DFT results

[r2SCAN+D3(BJ)] S2Se4TiW2 (space group P3m1): lattice constant a = 3.309 Å, lattice constant c = 19.52 Å, density = 7.138 g/cm³, mean distance to the nearest neighbour = 2.497 Å, shortest distance from S to its first shell of neighbours = 2.427 Å, longest distance from S to its first shell of neighbours = 2.432 Å